DFT results

[r²SCAN] K2CdZnF6 (potassium cadmium zinc fluoride) (space group Fm-3m): energy above the convex hull of competing phases = 10 meV/atom